Within r²SCAN+rVV10, Fm-3m Pt(111) on R-3m Bi2Te3(0001) is found to have a shortest distance across of 2.52 Å.
a P6$_3$/mmc AuSn (10$\bar{1}$1)/Pm$\bar{3}$m RbCaF$_3$ (100) stack was studied in r²SCAN+rVV10, where its shortest distance across equals 2.35 Å and its interface dipole equals 1.31 eV.
a Pm$\bar{3}$m LaSn$_3$ (110)/F$\bar{4}$3m CdS (110) stack was studied in r²SCAN+rVV10, where its shortest distance across equals 2.75 Å and its interface dipole equals -1.40 eV.
a P$\bar{6}$m2 MoP (10$\bar{1}$1)/P$\bar{3}$m1 La$_2$O$_3$ (01$\bar{1}$1) stack was studied in r²SCAN+rVV10, where its shortest distance across equals 2.02 Å and its interface dipole equals 1.94 eV.
Within r²SCAN+rVV10, a Fm$\bar{3}$m Ir$_2$P (100)/I4/mmm HfH$_2$ (101) stack is found to have a shortest distance across of 1.73 Å.
Within r²SCAN+rVV10, a Pbcn W$_2$C (010)/Pnma SrCaSi (001) stack is found to have a shortest distance across of 1.96 Å.
Within r²SCAN+rVV10, a Fm$\bar{3}$m TiN (100)/R$\bar{3}$m RbHoSe$_2$ (0001) stack is found to have a shortest distance across of 3.33 Å and an interface dipole of 1.10 eV.
Within r²SCAN+rVV10, Fm-3m LaSe(100) on P63/mmc Li3As(10-11) is found to have a shortest distance across of 2.34 Å and an interface dipole of 0.49 eV.
Within r²SCAN+rVV10, an Im$\bar{3}$m Mo (100)/C2/m Al$_2$O$_3$ (100) stack is found to have a shortest distance across of 2.30 Å and an interface dipole of 0.833 eV.
a Pa$\bar{3}$ PtP$_2$ (100)/Fd$\bar{3}$m ZnAl$_2$O$_4$ (100) stack was studied in r²SCAN+rVV10, where its shortest distance across equals 1.62 Å and its interface dipole equals -0.27 eV.
P6/mmm LaZn5(0001) on R-3 CaSnO3(0001) was studied in r²SCAN+rVV10, where its shortest distance across equals 2.30 Å and its interface dipole equals 3.83 eV.
Within r²SCAN+rVV10, a F$\bar{4}$3m CuI (100)/I$\bar{4}$2d CuInTe$_2$ (001) stack, coincidence cell 3 is found to have a shortest distance across of 2.51 Å.
Within r²SCAN+rVV10, a P$\bar{6}$m2 TaN (10$\bar{1}$0)/R$\bar{3}$m BaTiF$_6$ (11$\bar{2}$0) stack is found to have a shortest distance across of 2.37 Å and an interface dipole of 0.623 eV.
Within r²SCAN+rVV10, a P4/mmm TaRu (110)/I$\bar{4}$2d AgGaSe$_2$ (110) stack is found to have a shortest distance across of 2.44 Å and an interface dipole of 0.12 eV.
Within r²SCAN+rVV10, a P$\bar{4}$3m Cu$_3$VS$_4$ (110)/P6$_3$/mmc WS$_2$ (0001) stack is found to have a shortest distance across of 2.18 Å.
P-3m1 Zr5Te6(10-11) on Fm-3m GeTe(100) was studied in r²SCAN+rVV10, where its shortest distance across equals 2.81 Å and its interface dipole equals -0.0629 eV.